## NbRhSb [Pnma]
r²SCAN+rVV10 results
conventional cell volume (Z = 4): 211.6 Å³

## Fe3(P2O7)2 [P2_1/c]
r²SCAN+U results
conventional cell volume (Z = 2): 492.2 Å³

## Ca2C3 [C2/m]
PET-OMat-S (machine-learned potential) results
conventional cell volume (Z = 2): 148.5 Å³
volume per atom: 14.85 Å³

## Cr2PtSe2Te4 [P3m1]
rev-vdW-DF2 results
conventional cell volume (9 atoms): 213.8 Å³
volume per atom: 23.76 Å³

## KNa2NiO2 [I4/mmm]
r²SCAN results
conventional cell volume (Z = 2): 194.0 Å³
volume per atom: 16.17 Å³

## HZO (HfZrO4) [P-4m2]
r²SCAN results
conventional cell volume (6 atoms): 66.90 Å³
volume per atom: 11.15 Å³

## hafnium nitride chloride (HfNCl) [R-3m]
HSE06 results
conventional cell volume (hexagonal axes): 339.8 Å³
number of formula units Z: 6

## MgTaPt6 [Cmmm]
EAM (force field) results
conventional cell volume (16 atoms): 253.1 Å³
volume per atom: 15.82 Å³

## Ti2Ag [I4/mmm]
PET-MAD-S 1.6 (machine-learned potential) results
conventional cell volume: 102.7 Å³
number of atoms in the cell: 6

## Sn3PbSeS3 [P4/mmm]
PBEsol results
conventional cell volume (Z = 1): 199.1 Å³

## CdInAsS [R3m]
PET-MAD-S 1.6+D3(BJ) (machine-learned potential) results
conventional cell volume (hexagonal axes, 12 atoms): 319.1 Å³
volume per atom: 26.59 Å³

## Co2GaAl4 [Cmcm]
r²SCAN results
conventional cell volume (56 atoms): 756.0 Å³

## Pt5Al3 [Cmmm]
r²SCAN+SOC results
conventional cell volume (Z = 2): 232.3 Å³

## BiSbS3 [C2/m]
LDA results
conventional cell volume: 463.0 Å³
number of formula units Z: 4

## Ga4PAs2Sb [P-42m]
vdW-DF3-opt2 results
conventional cell volume: 190.4 Å³
number of formula units Z: 1
volume per atom: 23.80 Å³

## YTaAl [P4/nmm]
r²SCAN results
conventional cell volume: 135.6 Å³
number of formula units Z: 2